| Compound | Space group | Theory | Result |
|---|---|---|---|
| Co-Ti-Ni compound Co₄Ti₃Ni | Im3̄m | PET-OMat-S (machine-learned potential) | unit cell volume 197.3 Å³; number of formula units Z 2; volume per atom 12.33 Å³ |
| ordered ZnSe₀.₆₂₅S₀.₁₂₅Te₀.₂₅ | F222 | PET-MAD-S 1.6 (machine-learned potential) | unit cell volume (64 atoms) 1276 Å³ |
| Co-Ti-Al compound Co₄TiAl₃ | Im3̄m | r2SCAN meta-GGA | unit cell volume 188.1 Å³; number of atoms in the cell 16; volume per atom 11.75 Å³ |
| ZnVS₂ (zinc vanadium sulfide) | R3̄m | r2SCAN meta-GGA | unit cell volume (hexagonal axes, Z = 3) 194.5 Å³; volume per atom 16.21 Å³ |